{"formula": "At6Fr2LaNa", "sg": "Fm-3m, No. 225", "xc": "r2SCAN+rVV10", "unit cell volume [Å³]": 2042, "number of formula units Z": 4}